First-principles data

When NaLaS₂ (R3m) is calculated with SCAN0, the unit-cell volume (hexagonal axes, 12 atoms) is 314.5 Å³.
When InCo₂Zr₂ (P4/mbm) is calculated with PET-OMat-S (machine-learned potential), the unit cell volume (Z = 2) is 170.9 Å³.
We ran DFT (PBE) on Ni2GeSi (P21/m) and found that its volume of the conventional unit cell is 103.9 Å³, its number of formula units Z is 2 and its volume per atom is 12.99 Å³.
When RbCr3TaO9 (Pmn21) is calculated with PBE+U, the unit-cell volume (28 atoms) is 362.3 Å³.
When Ru₄LaCaP₄ (Cmmm) is calculated with DFT-LDA, the cell volume is 319.0 Å³ and the number of atoms in the cell is 20.
When SnN₂F₄ (P1̄) is calculated with r2SCAN+rVV10, the unit-cell volume (Z = 1) is 109.5 Å³.
When In₅PAs₃Sb (R3m) is calculated with SevenNet-l3i5 (machine-learned potential), the unit cell volume (hexagonal axes, 30 atoms) is 911.6 Å³.
We ran DFT (PBE) on cubic CsGeI3 (Pm-3m) and found that its cell volume V is 221.2 Å³ and its number of formula units Z is 1.
When InCoMn₂ (F4̄3m) is calculated with WC (remark: doubtful), the unit-cell volume (16 atoms) is 213.1 Å³ and the volume per atom is 13.32 Å³.
We ran PET-MAD-S 1.6 (machine-learned potential) on InGa₂Y₃N₆ (Cm) and found that its cell volume V (24 atoms) is 306.2 Å³ and its volume per atom is 12.76 Å³.
When Cr5Ge3 (I4/mcm) is calculated with vdW-DF-cx, the unit-cell volume (32 atoms) is 395.8 Å³ and the volume per atom is 12.37 Å³.
We ran DFT (PBEsol) on Sn₂SiC (Cm) and found that its unit-cell volume (Z = 4) is 326.3 Å³.
We ran r2SCAN meta-GGA on CaGa (Pnma) and found that its volume of the unit cell (Z = 4) is 210.3 Å³.
We ran EAM (force field) on Cu₄Au₂Pt₃ (C2/m) and found that its unit cell volume is 244.6 Å³ and its number of atoms in the cell is 18.
We ran DFT (PBEsol) on GaAlP2 (Cm) and found that its conventional cell volume is 487.0 Å³ and its number of formula units Z is 6.
We ran r2SCAN+U on Co₃Cu₂O₈ (P1̄) and found that its cell volume is 117.3 Å³, its number of atoms in the cell is 13 and its volume per atom is 9.020 Å³.